Calculated properties

With DFT (r2SCAN), we obtain for Cu3Au-type Pt₃Ti a root-mean-square Fermi speed ⟨v_F²⟩^(1/2) of 3.87 10⁵ m/s, a plasma frequency along the a axis of 2.52 eV, a plasma frequency ωp along b of 2.52 eV and a ħω_p,c of 2.52 eV. Calculations on PtLaSi₂ (space group Cmcm) with DFT (r2SCAN) yield a root-mean-square Fermi speed ⟨v_F²⟩^(1/2) of 6.64 10⁵ m/s, a plasma frequency along the a axis of 5.00 eV, a plasma frequency ωp along b of 3.30 eV and a ħω_p,c of 4.71 eV. Calculations on Zr2PTe2 (space group R-3m) with DFT (r2SCAN) yield a root-mean-square Fermi speed ⟨v_F²⟩^(1/2) of 6.10 10⁵ m/s, a plasma frequency along the a axis of 4.26 eV, a plasma frequency ωp along b of 4.26 eV, a ħω_p,c of 2.14 eV and a mean in-plane plasma energy ħω_p from r²SCAN of 4.26 eV.